formula & space group & functional & absorption of a small sphere in water (400 to 700 nm) [μm²/μm³] & absorption of a small sphere in water (700 to 1350 nm) [μm²/μm³] \\
\hline
Rh$_2$ZrCa & P4/mmm, tetragonal & DFT (r2SCAN) & 20 & 6.5 \\